Calculated properties

At the DFT-r2SCAN level, tetragonal Ag2Y2Ca in P4/mbm, no. 127 shows a first-neighbor distance r(Y–Ag) of 3.09 Å and a first-neighbor distance r(Ca–Ag) of 3.30 Å. According to DFT-r2SCAN, Sr3Ca4Mg in P4/mmm has a first-neighbor distance r(Ca–Mg) of 3.47 Å and a first-neighbor distance r(Sr–Ca) of 4.11 Å.